tetragonal BFe14Y2 (space group P42/mnm, No. 136) was studied in HSE06+D3, where its volume of the unit cell equals 924.1 Å³, its number of atoms in the cell equals 68 and its volume per atom equals 13.59 Å³. Within PBEsol, hexagonal GeO6Sc2Zn (space group P-6m2, No. 187) is found to have a volume of the conventional unit cell of 112.7 Å³, a number of formula units Z of 1 and a volume per atom of 11.27 Å³. cubic CsF3Nb (space group Pm-3m, No. 221) was studied in PBEsol, where its cell volume (5 atoms) equals 80.77 Å³. tetragonal O3RuSr (space group I4/mcm, No. 140) was studied in PBEsol, where its cell volume V equals 238.3 Å³, its number of atoms in the cell equals 20 and its volume per atom equals 11.92 Å³. monoclinic O4STe (space group Cc, No. 9) was studied in r2SCAN, where its volume of the unit cell (Z = 4) equals 362.2 Å³. body-centered cubic Ta was studied in PBE, where its unit cell volume (2 atoms) equals 36.66 Å³. Mn2AlGa (space group P4/mmm) was studied in r2SCAN, where its cell volume V equals 53.77 Å³, its number of atoms in the cell equals 4 and its volume per atom equals 13.44 Å³. tetragonal PbS4Sr3 (space group I4/mmm, No. 139) was studied in r2SCAN, where its cell volume V equals 875.5 Å³, its number of formula units Z equals 4 and its volume per atom equals 27.36 Å³. orthorhombic Ca3O4Sr (space group Cmmm, No. 65) was studied in r2SCAN, where its volume of the unit cell (16 atoms) equals 234.1 Å³. Within PBEsol, monoclinic ClH4IO2V (space group Cm, No. 8) (remark: not the ground state) is found to have a conventional cell volume (18 atoms) of 259.0 Å³. Within PBE, Ag2ZnSiSe4 (space group P1) is found to have a volume of the conventional unit cell of 601.1 Å³ and a number of atoms in the cell of 24. Within r²SCAN+rVV10, monoclinic I3RuY3 (space group P21/m, No. 11) is found to have a unit-cell volume of 441.6 Å³ and a number of formula units Z of 2.